Calculated properties

According to r2SCAN, a dilute As solute in Fe3C-type Pt$_{3}$Si (remark: it replaces Si; with a chemical potential of -2.41 eV for the replaced atom) has a heat of solution from its element of -0.47 eV.
According to r2SCAN, Sn$_{4}$TiO$_{10}$ (P$\bar{1}$) has a bulk modulus of 212 GPa.
According to r2SCAN+rVV10, the (100) surface of Ca2PrZn (I4/mmm) has a work function of 2.97 eV.
At the r2SCAN level, RuMoTi$_{2}$N$_{4}$ (P$\bar{6}$m2) shows a density of states within about 0.2 eV of the Fermi level of 0.527 states/eV per atom.